Computed values

MACE-MPA-0 (machine-learned potential) run on ordered MgGe2TeS0.5Se1.5 (space group Cm, #8) finished: unit-cell volume (24 atoms) = 588.7 Å³